DFT results

formula; symmetry; method; net moment [μB per atom]
monoclinic Cu8Li8B9C30N9I16; P2, #3; r²SCAN+rVV10; 0.00